r2SCAN+U run on LiPuCl5 (C2/c) finished: calculated smallest direct gap = 1.48 eV, calculated band gap in the presence of spin-orbit coupling = 1.39 eV
r2SCAN+rVV10 run on a-B35C65 (2.583 g/cc) (remark: a learned potential made the glass; this method failed its lab check; its conductivities tend to be low) finished: κ at 300 K in the Allen-Feldman model = 1.95 W/(m K), thermal diffusivity a (T = 300 K) = 0.861 mm²/s
r2SCAN meta-GGA run on monoclinic Sn6Au2Ag (C2/m, monoclinic) finished: unscreened Drude plasma energy = 4.22 eV, minimum unscreened plasma energy over polarizations = 3.57 eV, energy of the lowest plasmon mode = 12.64 eV, plasmonic figure of merit −ε′/ε″ at 633 nm = 0.50, solar absorptance α_s (opaque) = 29 %, daylight transmittance of a 10 nm film = 13 %
r2SCAN meta-GGA run on tetragonal Ir4MoTi5 (P4/mmm, tetragonal) finished: spectral position of the reflectivity minimum = 440 nm, reflectivity at the dip wavelength = 50 %
r2SCAN+U run on cubic CrLiK2F6 (Fm-3m, cubic) finished: calculated band gap = 4.16 eV
r2SCAN+rVV10 run on hexagonal InHfB (P-6m2, hexagonal) finished: formation enthalpy = -0.63 eV per atom
r2SCAN+rVV10 run on monoclinic TaYF8 (Pc, monoclinic) finished: magnetic moment per atom = 0.00 μB/atom
r2SCAN meta-GGA run on La2MnAl3 (P63/mmc) finished: formation enthalpy = -0.44 eV per atom